Computed values

At the r²SCAN level, ScCuSn in P63mc shows a ΔE_hull of 18 meV atom⁻¹, a crystal binding energy relative to isolated atoms of 4.32 eV atom⁻¹, a density of states at the Fermi level of 0.15 per eV per atom, a γ_bare of 1.05 mJ/(mol K²), a density ρ of 6.59 g/cm³ and an E_form (SOC) of -0.589 eV atom⁻¹.

At the r²SCAN level, Y3Ga3Si in Imm2 shows a ΔE_hull of 33 meV atom⁻¹, a crystal binding energy relative to isolated atoms of 4.44 eV atom⁻¹, a density of states at the Fermi level of 0.44 per eV per atom, a γ_bare of 7.28 mJ/(mol K²) and a density ρ of 5.42 g/cm³.

At the PBEsol+DMFT level, tetragonal Mg4Co3IrSn4 in I-42m, no. 121 shows an electronic specific heat coefficient Cel/T of 29.81 mJ/(mol K²).

According to PBEsol+DMFT, orthorhombic Fe6In2SnPb3 in Imm2, no. 44 (at a pressure of 9 GPa) (remark: not the ground state) has an electronic specific heat coefficient Cel/T of 424.0 mJ/(mol K²).

At the r²SCAN level, monoclinic SrMnAl11 in C2/m, no. 12 shows a ΔE_hull of 41 meV atom⁻¹, a crystal binding energy relative to isolated atoms of 3.56 eV atom⁻¹, a density of states at the Fermi level of 0.39 per eV per atom, a γ_bare of 11.8 mJ/(mol K²) and a density ρ of 3.21 g/cm³.

According to PBEsol+DMFT, the (100) surface of LaCoPO in P4/nmm (5.8 Å film) has an electronic specific heat coefficient Cel/T of 4.044 mJ/(mol K²).

When PdCl2 (phase not stated) is measured, the standard entropy is 105 J/(mol K) (298 K). At the r2SCAN+rVV10 level, γ-PdCl2 in P21/c shows an entropy of lattice vibrations at 50 K of 12.9 J/(mol K), an entropy of lattice vibrations at 100 K of 34.2 J/(mol K), an entropy of lattice vibrations at 200 K of 70.5 J/(mol K), an entropy of lattice vibrations at 298 K of 96.6 J/(mol K), an entropy of lattice vibrations at 600 K of 146.4 J/(mol K) and an entropy of lattice vibrations at 1000 K of 184.2 J/(mol K).

At the r2SCAN+rVV10 level, amorphous Si88H12 at 2.281 g/cm³ (remark: a learned potential made the glass) shows a vibrational entropy at 300 K of 2.29 k_B per atom and a zero-point vibrational energy (ZPVE) of 76.3 meV atom⁻¹.